AgSbTe3 [C2/m, monoclinic] by HSE06+D3 -> volume of the conventional unit cell 551.2 Å³, number of atoms in the cell 20